Calculated properties

[DFT (r2SCAN)] La5In3Br [P63/mcm, No. 193]: lanthanum 5d density of states at the Fermi energy per eV per lanthanum atom = 0.71, lanthanum 4f density of states at the Fermi energy per eV per lanthanum atom = 0.084, indium 5s density of states at the Fermi energy per eV per indium atom = 0.033, indium 5p density of states at the Fermi energy per eV per indium atom = 0.72, bromine 4p density of states at the Fermi energy per eV per bromine atom = 0.039
[r2SCAN+U] KCuScF6 [C2]: enthalpy of formation = -3.20 eV/atom
[DFT (r2SCAN)] YIr3Ga2 [P6/mmm]: single-crystal elastic constant C11 = 314 GPa, single-crystal elastic constant C12 = 107 GPa, single-crystal elastic constant C13 = 142 GPa, single-crystal elastic constant C33 = 353 GPa, single-crystal elastic constant C44 = 92.7 GPa
[hybrid DFT (HSE06)] rock-salt tantalum mononitride: DOS within ~0.2 eV of EF = 0.311 states/eV per atom, Fermi velocity averaged over the Fermi surface = 12.06 10⁵ m/s